First-principles data

Ba₃Ir₄Ge₄ (I4̄3m, #217) by DFT (r2SCAN) → net magnetic moment 0.00 μB/atom
YZnPb (P63/mmc) by DFT (r2SCAN) → net magnetic moment 0.00 μB/atom
breithauptite (nickel antimonide) by DFT (r2SCAN) → net magnetic moment 0.00 μB/atom
YAlF₆ (R3̄, #148) by DFT (r2SCAN) → net magnetic moment 0.00 μB/atom
MnSnF6 (R-3) by r2SCAN+U → net magnetic moment 0.00 μB/atom
PtGaAl (P4/mbm, #127) by DFT (r2SCAN) → net magnetic moment 0.00 μB/atom
calcium bromide chloride (Pca2₁, #29) by r2SCAN+rVV10 → net magnetic moment 0.00 μB/atom
TaVO₄ (Pnc2, #30) by r2SCAN+rVV10 (remark: the magnetic order is undecided) → net magnetic moment 0.33 μB/atom
K₂AuSb (Cmcm, #63) by r2SCAN+rVV10 → net magnetic moment 0.00 μB/atom
Sr₂NiSeO₆ (Fm3̄m, #225) by DFT (r2SCAN) → net magnetic moment 0.00 μB/atom
FeCr₂N₄ (Fd3̄m, #227) by DFT (r2SCAN) → net magnetic moment 1.13 μB/atom
Bi₂ThO₄F₂ (I4₁/amd, #141) by r2SCAN+rVV10 → net magnetic moment 0.00 μB/atom
Cs2Li2ZrTe4 (C2/m) by DFT (r2SCAN) → net magnetic moment 0.00 μB/atom
mercurous chloride (P6₂, #171) by r2SCAN+rVV10 → net magnetic moment 0.00 μB/atom
NaAg(IO3)2 (R3) by r2SCANh → net magnetic moment 0.00 μB/atom
MgGa₂Ge₂O₈ (Cmce, #64) by hybrid DFT (HSE06) → net magnetic moment 0.00 μB/atom